Calculated properties

CaY4S7 (Cm) / r²SCAN / 50 K vibrational entropy 32 J/(mol K) / 100 K vibrational entropy 110 J/(mol K) / 200 K vibrational entropy 258 J/(mol K) / 298 K vibrational entropy 362 J/(mol K) / 600 K vibrational entropy 563 J/(mol K) / 1000 K vibrational entropy 714 J/(mol K)
Ga₂MnTe₃S (P1) / r2SCAN+rVV10 / 50 K vibrational entropy 44.8 J/(mol K) / 100 K vibrational entropy 109.2 J/(mol K) / 200 K vibrational entropy 205.8 J/(mol K) / 298 K vibrational entropy 270.2 J/(mol K) / 600 K vibrational entropy 388.5 J/(mol K) / 1000 K vibrational entropy 476.7 J/(mol K)
GaInCoO₄ (Imma) / r2SCAN+U / 50 K vibrational entropy 6.3 J/(mol K) / 100 K vibrational entropy 29.4 J/(mol K) / 200 K vibrational entropy 84.7 J/(mol K) / 298 K vibrational entropy 133.7 J/(mol K) / 600 K vibrational entropy 239.4 J/(mol K) / 1000 K vibrational entropy 324.8 J/(mol K)
RhNiTeO₆ (P4₂nm) / r2SCAN+U / 50 K vibrational entropy 4.5 J/(mol K) / 100 K vibrational entropy 26.1 J/(mol K) / 200 K vibrational entropy 87.3 J/(mol K) / 298 K vibrational entropy 144.9 J/(mol K) / 600 K vibrational entropy 276.3 J/(mol K) / 1000 K vibrational entropy 385.2 J/(mol K)
PtSi₃P₂ (P1) / r²SCAN / 50 K vibrational entropy 6.0 J/(mol K) / 100 K vibrational entropy 27.0 J/(mol K) / 200 K vibrational entropy 78.6 J/(mol K) / 298 K vibrational entropy 123.0 J/(mol K) / 600 K vibrational entropy 216.0 J/(mol K) / 1000 K vibrational entropy 290.4 J/(mol K)
EuCsSiS₄ (P2₁2₁2₁) / r2SCAN+rVV10 / 50 K vibrational entropy 37.8 J/(mol K) / 100 K vibrational entropy 91.7 J/(mol K) / 200 K vibrational entropy 176.4 J/(mol K) / 298 K vibrational entropy 235.9 J/(mol K) / 600 K vibrational entropy 350.0 J/(mol K) / 1000 K vibrational entropy 437.5 J/(mol K)
eta-carbide-type Cu₂Ti₄O / r²SCAN / 50 K vibrational entropy 7.0 J/(mol K) / 100 K vibrational entropy 39.9 J/(mol K) / 200 K vibrational entropy 114.1 J/(mol K) / 298 K vibrational entropy 171.5 J/(mol K) / 600 K vibrational entropy 285.6 J/(mol K) / 1000 K vibrational entropy 373.1 J/(mol K)
pseudowollastonite-type BaGeO3 (C2/c) / r²SCAN / 50 K vibrational entropy 12.5 J/(mol K) / 100 K vibrational entropy 39.5 J/(mol K) / 200 K vibrational entropy 86.5 J/(mol K) / 298 K vibrational entropy 122.5 J/(mol K) / 600 K vibrational entropy 197.5 J/(mol K) / 1000 K vibrational entropy 258.5 J/(mol K)
L12 ScAl3 (Pm-3m) / r²SCAN / 50 K vibrational entropy 2.0 J/(mol K) / 100 K vibrational entropy 16.8 J/(mol K) / 200 K vibrational entropy 58.0 J/(mol K) / 298 K vibrational entropy 91.2 J/(mol K) / 600 K vibrational entropy 156.4 J/(mol K) / 1000 K vibrational entropy 206.4 J/(mol K)
K₂AsH (Cmcm) / r2SCAN+rVV10 / 50 K vibrational entropy 24.0 J/(mol K) / 100 K vibrational entropy 61.6 J/(mol K) / 200 K vibrational entropy 112.4 J/(mol K) / 298 K vibrational entropy 145.6 J/(mol K) / 600 K vibrational entropy 207.6 J/(mol K) / 1000 K vibrational entropy 255.2 J/(mol K)
MnH₄P₂O₄ (R3̄) / r²SCAN / 50 K vibrational entropy 28 J/(mol K) / 100 K vibrational entropy 70 J/(mol K) / 200 K vibrational entropy 141 J/(mol K) / 298 K vibrational entropy 194 J/(mol K) / 600 K vibrational entropy 316 J/(mol K) / 1000 K vibrational entropy 428 J/(mol K)
WTa₈ (I4/mmm) / r²SCAN / 50 K vibrational entropy 38.7 J/(mol K) / 100 K vibrational entropy 131.4 J/(mol K) / 200 K vibrational entropy 265.5 J/(mol K) / 298 K vibrational entropy 351.0 J/(mol K) / 600 K vibrational entropy 504.9 J/(mol K) / 1000 K vibrational entropy 619.2 J/(mol K)
AuS (gold monosulfide) (C2/m) / r2SCAN+rVV10 / 50 K vibrational entropy 14.2 J/(mol K) / 100 K vibrational entropy 29.8 J/(mol K) / 200 K vibrational entropy 53.8 J/(mol K) / 298 K vibrational entropy 71.0 J/(mol K) / 600 K vibrational entropy 104.0 J/(mol K) / 1000 K vibrational entropy 129.0 J/(mol K)
Sm3GaO6 (Cmc21) / r²SCAN / 50 K vibrational entropy 16 J/(mol K) / 100 K vibrational entropy 57 J/(mol K) / 200 K vibrational entropy 145 J/(mol K) / 298 K vibrational entropy 218 J/(mol K) / 600 K vibrational entropy 372 J/(mol K) / 1000 K vibrational entropy 495 J/(mol K)
SnZnBaF₆ (P3) / r²SCAN / 50 K vibrational entropy 36.0 J/(mol K) / 100 K vibrational entropy 99.0 J/(mol K) / 200 K vibrational entropy 207.0 J/(mol K) / 298 K vibrational entropy 284.4 J/(mol K) / 600 K vibrational entropy 432.9 J/(mol K) / 1000 K vibrational entropy 546.3 J/(mol K)
Cu2FeInSe4 (I-42m) / r²SCAN / 50 K vibrational entropy 45.6 J/(mol K) / 100 K vibrational entropy 118.4 J/(mol K) / 200 K vibrational entropy 230.4 J/(mol K) / 298 K vibrational entropy 304.0 J/(mol K) / 600 K vibrational entropy 440.0 J/(mol K) / 1000 K vibrational entropy 540.8 J/(mol K)
Cu₄Zr₃Si₄ (Immm) / r²SCAN / 50 K vibrational entropy 21 J/(mol K) / 100 K vibrational entropy 86 J/(mol K) / 200 K vibrational entropy 211 J/(mol K) / 298 K vibrational entropy 305 J/(mol K) / 600 K vibrational entropy 486 J/(mol K) / 1000 K vibrational entropy 624 J/(mol K)
η-Ni₂Mo₄C / r²SCAN / 50 K vibrational entropy 9.8 J/(mol K) / 100 K vibrational entropy 49.0 J/(mol K) / 200 K vibrational entropy 126.0 J/(mol K) / 298 K vibrational entropy 182.7 J/(mol K) / 600 K vibrational entropy 295.4 J/(mol K) / 1000 K vibrational entropy 382.2 J/(mol K)
Cu₂YO₄ (C2/c) / r²SCAN / 50 K vibrational entropy 5.6 J/(mol K) / 100 K vibrational entropy 27.3 J/(mol K) / 200 K vibrational entropy 81.2 J/(mol K) / 298 K vibrational entropy 129.5 J/(mol K) / 600 K vibrational entropy 235.2 J/(mol K) / 1000 K vibrational entropy 320.6 J/(mol K)
GaAuZn₂Te₄ (I4̄2m) / r2SCAN+rVV10 / 50 K vibrational entropy 68.0 J/(mol K) / 100 K vibrational entropy 152.8 J/(mol K) / 200 K vibrational entropy 271.2 J/(mol K) / 298 K vibrational entropy 346.4 J/(mol K) / 600 K vibrational entropy 483.2 J/(mol K) / 1000 K vibrational entropy 584.8 J/(mol K)
CaMnSnO4 (Imma) / r2SCAN+U / 50 K vibrational entropy 8.4 J/(mol K) / 100 K vibrational entropy 33.6 J/(mol K) / 200 K vibrational entropy 92.4 J/(mol K) / 298 K vibrational entropy 143.5 J/(mol K) / 600 K vibrational entropy 251.3 J/(mol K) / 1000 K vibrational entropy 336.7 J/(mol K)
ZnAgTe₂ (I4̄2d) / r2SCAN+rVV10 / 50 K vibrational entropy 40.0 J/(mol K) / 100 K vibrational entropy 85.2 J/(mol K) / 200 K vibrational entropy 146.0 J/(mol K) / 298 K vibrational entropy 184.0 J/(mol K) / 600 K vibrational entropy 252.8 J/(mol K) / 1000 K vibrational entropy 303.2 J/(mol K)
Zn2TeSe (R3m) / r2SCAN+rVV10 / 50 K vibrational entropy 22.8 J/(mol K) / 100 K vibrational entropy 60.0 J/(mol K) / 200 K vibrational entropy 116.8 J/(mol K) / 298 K vibrational entropy 154.0 J/(mol K) / 600 K vibrational entropy 222.0 J/(mol K) / 1000 K vibrational entropy 272.8 J/(mol K)
sulvanite-type copper vanadium selenide (Cu3VSe4) / r²SCAN / 50 K vibrational entropy 33.6 J/(mol K) / 100 K vibrational entropy 95.2 J/(mol K) / 200 K vibrational entropy 199.2 J/(mol K) / 298 K vibrational entropy 271.2 J/(mol K) / 600 K vibrational entropy 405.6 J/(mol K) / 1000 K vibrational entropy 506.4 J/(mol K)